We ran r2SCAN meta-GGA on CuSiAsSe (Pmn21) and found that its cell volume V (8 atoms) is 165.0 Å³.
When BaCaZnIn (F-43m) is calculated with r2SCAN meta-GGA, the cell volume V (Z = 4) is 509.2 Å³.
When LiCN (P63mc) is calculated with r2SCAN meta-GGA, the cell volume V is 85.26 Å³, the number of formula units Z is 2 and the volume per atom is 14.21 Å³.
We ran r2SCAN+U on SrCuW2O8 (P-1) and found that its cell volume V is 163.2 Å³, its number of formula units Z is 1 and its volume per atom is 13.60 Å³.
We ran r2SCAN+U on CaV4O10 (Pmm2) and found that its cell volume V (Z = 1) is 194.6 Å³.
We ran r2SCAN meta-GGA on Sc2TcAl (Fm-3m) and found that its cell volume V (16 atoms) is 287.7 Å³.
We ran r2SCAN meta-GGA on Dy3(SeO3)4F (P63mc) and found that its cell volume V is 628.4 Å³ and its number of formula units Z is 2.
When Hg7InS6Cl5 (P-1) is calculated with vdW-DF-cx, the cell volume V (38 atoms) is 955.3 Å³.